hybrid DFT (HSE06) gives ordered Cd0.5Zn0.5O in No. 166 a unit cell volume (hexagonal axes) of 136.1 Å³ and a number of atoms in the cell of 12.
PET-OMAD-S (machine-learned potential) predicts that rock-salt AgCl in No. 225 has a unit cell volume (8 atoms) of 161.5 Å³.
DFT-PBEsol gives SrPdSb in No. 187 a unit cell volume (Z = 1) of 78.50 Å³.
r2SCAN+D3(BJ) gives In3Al2As2Sb3 in No. 44 a unit cell volume of 593.0 Å³, a number of formula units Z of 2 and a volume per atom of 29.65 Å³.